Calculated properties

[HSE06] La3YO6 (space group R-3), La 3d5/2 core level: core-level-to-VBM binding energy difference = 826.68 eV
[HSE06] stannite-type Cu2ZnGeS4, Zn 2p3/2 core level: core-level-to-VBM binding energy difference = 1018.89 eV
[r2SCAN] hexagonal WMo3S8 (space group P-6m2, No. 187), W 4f core level, reference: tungsten, in space group 229: core-level-to-VBM binding energy difference = 32.16 eV, XPS binding energy shift = 0.76 eV, initial-state contribution to the binding energy shift = 0.50 eV, final-state screening contribution to the chemical shift = 0.26 eV
[r2SCAN] CuAu-ordered Ga2SbAs (space group P-4m2), Sb 3d core level, reference: antimony, in space group 166: core-level-to-VBM binding energy difference = 527.64 eV, XPS binding energy shift = -0.56 eV, initial-state contribution to the binding energy shift = -0.97 eV, final-state screening contribution to the chemical shift = 0.41 eV
[r2SCAN] tetragonal Pb2ZrTiO6 (space group I4mm, No. 107), Pb 4f core level, reference: lead, in space group 225: core-level-to-VBM binding energy difference = 136.72 eV, XPS binding energy shift = -0.18 eV, initial-state contribution to the binding energy shift = -1.70 eV, final-state screening contribution to the chemical shift = 1.52 eV
[HSE06] Cu2Ga2Se3S (space group C2), Se 3d5/2 core level: core-level-to-VBM binding energy difference = 53.42 eV
[r2SCAN] rhombohedral ZnAlAsS (space group R3m, No. 160), Al 2p core level, reference: aluminium, in space group 225: core-level-to-VBM binding energy difference = 72.69 eV, XPS binding energy shift = -0.01 eV, initial-state contribution to the binding energy shift = -0.82 eV, final-state screening contribution to the chemical shift = 0.82 eV
[HSE06] GdAlO3 perovskite, Al 2p3/2 core level: core-level-to-VBM binding energy difference = 70.67 eV
[r2SCAN] tetragonal LaVO4, O 1s core level, reference: IrO2, in space group 136: core-level-to-VBM binding energy difference = 527.70 eV, XPS binding energy shift = -2.30 eV, initial-state contribution to the binding energy shift = -3.63 eV, final-state screening contribution to the chemical shift = 1.33 eV
[HSE06] tetragonal Mg2TiO4 (space group P4122, No. 91), Mg 2p3/2 core level: core-level-to-VBM binding energy difference = 46.44 eV
[r2SCAN] cubic Ga4Sb3As (space group P-43m, No. 215), Ga 2p core level, reference: gallium, in space group 64: core-level-to-VBM binding energy difference = 1116.82 eV, XPS binding energy shift = 0.42 eV, initial-state contribution to the binding energy shift = 0.01 eV, final-state screening contribution to the chemical shift = 0.41 eV
[r2SCAN] hawleyite (CdS), S 2p core level, reference: 2H-TaS2, in space group 194: core-level-to-VBM binding energy difference = 160.53 eV, XPS binding energy shift = -0.28 eV, initial-state contribution to the binding energy shift = -0.84 eV, final-state screening contribution to the chemical shift = 0.55 eV